Computed values

compound; space group; functional; direct optical absorption coefficient α at λ = 589 nm [per μm]; ideal solar conversion efficiency of a 0.5 micron thick PV cell without phonon-assisted absorption [%]
Sr4Fe3ReO12; Im-3m; r2SCAN+U shifted to the HSE06 gap; 6.0; 27.7
cuprous chloride; Fm-3m; r2SCAN shifted to the HSE06 gap; 0.00; 0.0
K6SbO5Br; F-43m; r2SCAN+rVV10 shifted to the HSE06 gap; 0.00; 9.7
Fr2TlSbI6; Fm-3m; r2SCAN shifted to the HSE06 gap + SOC; 21; 5.9